DFT results

La2PtTe (R-3m) / DFT (PBEsol) / unit cell volume (hexagonal axes, 12 atoms) 358.0 Å³
GeHfO4 (F-43m) / DFT (PBEsol) / unit cell volume 603.3 Å³ / number of formula units Z 4